Computed values

Ba2AlTe4 in P21/m; r²SCAN; unit cell volume 524.3 Å³; number of formula units Z 2; volume per atom 37.45 Å³
Nb3Hf2C2N3 in Imm2; MACE-MPA-0 (machine-learned potential); cell volume V (Z = 2) 228.8 Å³
Cu7Ag in P4/mmm; r²SCAN; cell volume (8 atoms) 97.68 Å³
KAgSe in P4/nmm; r2SCAN+D3(BJ); unit cell volume (Z = 2) 151.4 Å³
LaNbO4 (lanthanum orthoniobate) in Cmc21; MACE-MPA-0 (machine-learned potential); volume of the unit cell 341.0 Å³; number of formula units Z 4
Zr5Pt2In4 in Cmmm; r²SCAN; unit-cell volume 460.7 Å³; number of atoms in the cell 22; volume per atom 20.94 Å³
perovskite lanthanum scandium oxide; r2SCAN+rVV10; unit-cell volume 264.0 Å³; number of formula units Z 4
cubic cuprous nitride; PBEsol; volume of the conventional unit cell (Z = 1) 53.40 Å³